Simulation summary

Tl$_3$HgCl$_5$ (Fm-3m) by r2SCAN+rVV10 => unit cell volume (72 atoms) 2597 Å³
LaPdPb$_2$Si (I4mm) by r2SCAN => volume of the unit cell (10 atoms) 247.2 Å³